{"compound": "CdZrO3", "space_group": "R-3c", "method": "PBEsol", "remark": "without LO-TO splitting", "highest phonon wavenumber at q = 0 (without LO–TO splitting) [1/cm]": 750}